Q: What does r2SCAN give for Mn2O3 [Pbcn]?
A: The total spin moment is 0.00 μB per formula unit.

Q: What does r2SCAN give for In2AlCrSe6 [C2/c, no. 15]?
A: The total spin moment is 0.00 μB per formula unit.

Task: estimate the r2SCAN result for YSc2IrO8 [Cmmm, no. 65].
Answer: total spin moment 0.00 μB per formula unit

Task: estimate the r2SCAN result for Mn3FeNi12 [P4/mmm, no. 123].
Answer: total spin moment 21.93 μB per formula unit